{"formula": "orthorhombic Hf4Cu4Ge2Si2Bi3Sb", "sg": "Fmm2, No. 42", "xc": "r2SCAN", "unit cell volume [Å³]": 1224, "number of atoms in the cell": 64}
{"formula": "trigonal ZrTe2O8", "sg": "P-3m1, No. 164", "xc": "PET-OMAD-S+D3(BJ) (machine-learned potential)", "unit-cell volume (11 atoms) [Å³]": 191.0}
{"formula": "zinc-blende mercury(II) telluride", "xc": "r2SCAN", "conventional cell volume (8 atoms) [Å³]": 284.2}
{"formula": "monoclinic CaTi2O5", "sg": "C2, No. 5", "xc": "r2SCAN", "volume of the conventional unit cell [Å³]": 569.8, "number of formula units Z": 6}